Simulation summary

Compound  Symmetry  Case  Functional  Remark  Result
Ba2Cu4Te4O11Cl4  P-1  -  r²SCAN shifted to the HSE06 gap  -  refractive index along c* at a wavelength of 589 nm 1.90; refractive index n at 32° from [010] (λ = 589 nm) 2.03; 589 nm refractive index along an indicatrix axis inclined at 50° to a 2.06
Ga6InP5As2  R3m  -1.5% [11-20] uniaxial strain  DFT (r2SCAN)  -  atomic volume 22 A^3/atom
C6H3N2SBr  P-1  -  r²SCAN+rVV10  -  abs(CQ) for Br 560 MHz; highest Br NQR frequency 281 MHz
Al3InN4  Cm  V_In center, at the chemical potentials of the host's decomposition phases  r²SCAN with HSE06 band edges  -  formation energy (EF = Eg/2) 5.60 eV
a-Zr0.66Si0.15Al0.1Ti0.09O1.95  -  -  r²SCAN+rVV10  a learned potential made the glass  volumetric mass density 4.67 g/cm3
C24H26Cr  P-1  -  r²SCAN+rVV10  -  n(Cr 3d) per atom summed over filled states 4.7; barycentre of the filled part of the Cr 3d band referenced to the valence band edge Ev -2.43 eV; n(C 2p) per atom summed over filled states 3.1; barycentre of the filled part of the C 2p band referenced to the valence band edge Ev -7.08 eV; n(H 1s) per atom summed over filled states 0.6; barycentre of the filled part of the H 1s band referenced to the valence band edge Ev -7.07 eV
CuMgSe2O8  P2_1/c  -  DFT (r2SCAN)  -  Pugh's ductility index (B/G) 1.58; speed of sound (longitudinal) 5.15 km s⁻¹; speed of sound (transverse waves) 3.02 km s⁻¹; mean sound velocity vm 3.35 km s⁻¹; ΘD 428 K; minimum lattice thermal conductivity 1.2 W m-1 K-1
La2YTa3O12  C2/c  -  DFT (r2SCAN)  -  incompressibility 141 GPa
KZnP  P-6m2  -  hybrid DFT (HSE06)  -  theoretical min. direct gap 1.75 eV; theoretical Eg (with SOC) 1.64 eV
Hf5Ge2Si2  Cmce  -  DFT (r2SCAN)  -  interband ε2 at 0.5 eV 63; interband ε2 at 0.75 eV 28; interband ε2 at 1 eV 26; interband ε2 at 1.25 eV 25; interband ε2 at 1.5 eV 25; interband ε2 at 2 eV 16
NiCo14Ge  Amm2  -  r²SCAN + spin-orbit coupling  -  orbital magnetic moment of nickel with spins along c 0.027 Bohr magnetons
Ti3RhPt2  P4/mmm  -  DFT (r2SCAN)  -  formation energy per atom -0.9 eV per atom